DFT results

C6H16I2N2Pt in C2/c; r2SCAN+rVV10; electric field gradient Vzz at N: -4.23 ×10²¹ V/m²; quadrupole asymmetry parameter for nitrogen: 0.12; magnitude of the N quadrupole coupling constant: 2.09 MHz; maximum nitrogen nuclear quadrupole resonance (NQR) frequency: 1.63 MHz; electric field gradient Vzz at I: 60.3 ×10²¹ V/m²; quadrupole asymmetry parameter for iodine: 0.20
MgMn2(BO3)2 in R-3; r2SCAN+U; electric field gradient Vzz at O: 5.67 ×10²¹ V/m²; quadrupole asymmetry parameter for oxygen: 0.89; magnitude of the O quadrupole coupling constant: 3.51 MHz; maximum oxygen nuclear quadrupole resonance (NQR) frequency: 0.946 MHz
SrNiPdBi2 in P21/m; r²SCAN; electric field gradient Vzz at Sr: 1.12 ×10²¹ V/m²; quadrupole asymmetry parameter for strontium: 0.89; magnitude of the Sr quadrupole coupling constant: 8.23 MHz; maximum strontium nuclear quadrupole resonance (NQR) frequency: 1.28 MHz; electric field gradient Vzz at Ni: -0.73 ×10²¹ V/m²; quadrupole asymmetry parameter for nickel: 0.14
MgMnCo2C in P4/mmm; r²SCAN; electric field gradient Vzz at Mg: 0.23 ×10²¹ V/m²; quadrupole asymmetry parameter for magnesium: 0.11; magnitude of the Mg quadrupole coupling constant: 1.13 MHz; maximum magnesium nuclear quadrupole resonance (NQR) frequency: 0.338 MHz; electric field gradient Vzz at Mn: -13.4 ×10²¹ V/m²; quadrupole asymmetry parameter for manganese: 0.01
SrIrSiO6 in P312; r²SCAN; electric field gradient Vzz at Sr: -7.92 ×10²¹ V/m²; quadrupole asymmetry parameter for strontium: 0.01; magnitude of the Sr quadrupole coupling constant: 58.4 MHz; maximum strontium nuclear quadrupole resonance (NQR) frequency: 9.74 MHz
Ta4ZnSi in P4/mcc; r²SCAN; electric field gradient Vzz at Ta: -9.57 ×10²¹ V/m²; quadrupole asymmetry parameter for tantalum: 0.59; magnitude of the Ta quadrupole coupling constant: 734 MHz; maximum tantalum nuclear quadrupole resonance (NQR) frequency: 151 MHz; electric field gradient Vzz at Zn: 2.65 ×10²¹ V/m²; quadrupole asymmetry parameter for zinc: 0.00
Rh2IrPd in R-3m; r²SCAN; electric field gradient Vzz at Rh: 0.46 ×10²¹ V/m²; quadrupole asymmetry parameter for rhodium: 0.00; electric field gradient Vzz at Pd: 3.18 ×10²¹ V/m²; quadrupole asymmetry parameter for palladium: 0.00; magnitude of the Pd quadrupole coupling constant: 50.8 MHz; maximum palladium nuclear quadrupole resonance (NQR) frequency: 15.2 MHz
Cs2Hg2SnI4 in I4/mmm; r2SCAN+rVV10; electric field gradient Vzz at Cs: 2.94 ×10²¹ V/m²; quadrupole asymmetry parameter for cesium: 0.00; magnitude of the Cs quadrupole coupling constant: 0.244 MHz; maximum cesium nuclear quadrupole resonance (NQR) frequency: 0.052 MHz; electric field gradient Vzz at Sn: -10.1 ×10²¹ V/m²; quadrupole asymmetry parameter for tin: 0.00
V5RhPt4 in P4/mmm; r²SCAN; electric field gradient Vzz at Rh: 4.46 ×10²¹ V/m²; quadrupole asymmetry parameter for rhodium: 0.00
ThRhSn in P-62m; r²SCAN; electric field gradient Vzz at Th: -12.7 ×10²¹ V/m²; quadrupole asymmetry parameter for thorium: 0.22; magnitude of the Th quadrupole coupling constant: 952 MHz; maximum thorium nuclear quadrupole resonance (NQR) frequency: 283 MHz; electric field gradient Vzz at Sn: 8.24 ×10²¹ V/m²; quadrupole asymmetry parameter for tin: 0.28
NaAgCaCl4 in Imma; r2SCAN+rVV10; electric field gradient Vzz at Ca: -1.12 ×10²¹ V/m²; quadrupole asymmetry parameter for calcium: 0.98; magnitude of the Ca quadrupole coupling constant: 1.11 MHz; maximum calcium nuclear quadrupole resonance (NQR) frequency: 0.213 MHz
SnGe5Te7 in Cmc21; r2SCAN+rVV10; electric field gradient Vzz at Sn: 7.50 ×10²¹ V/m²; quadrupole asymmetry parameter for tin: 0.55